Computed values

| Formula | Space group | Functional | E_coh (SOC) [eV atom⁻¹] |
|---|---|---|---|
| TaCuO3 | #62 | r2SCAN | 6.20 |
| IrCuCa2O6 | #2 | r2SCAN | 4.96 |
| Pt3Ca2O8 | #12 | r2SCAN | 4.80 |
| IrRhMn2Ti2Si2 | #115 | r2SCAN | 5.31 |